First-principles data

- Na2HCl [R-3m, rhombohedral]: PET-OMat-S+D3(BJ) (machine-learned potential) volume of the unit cell (hexagonal axes, Z = 3) 213.7 Å³
- ZrNbAlC [P6_3mc, hexagonal]: SevenNet-0 (machine-learned potential) volume of the unit cell 129.0 Å³, number of formula units Z 2
- Ti2VCu3 [P3m1, trigonal]: DFT-r2SCAN volume of the conventional unit cell (6 atoms) 81.33 Å³
- Rb2Te [P4/nmm, tetragonal]: DFT-PBE unit cell volume (6 atoms) 293.8 Å³
- HgMgZn2Te4 [Pm]: vdW-DF3-opt1 unit cell volume (8 atoms) 248.7 Å³
- W2MoB3 [Cmcm, orthorhombic]: vdW-DF-cx unit cell volume 247.7 Å³, number of formula units Z 4
- LaScGe [P-62m, hexagonal]: DFT-r2SCAN volume of the unit cell (9 atoms) 233.5 Å³, volume per atom 25.94 Å³
- CrB-type CaSi: MACE-MPA-0 (machine-learned potential) conventional cell volume 188.8 Å³, number of atoms in the cell 8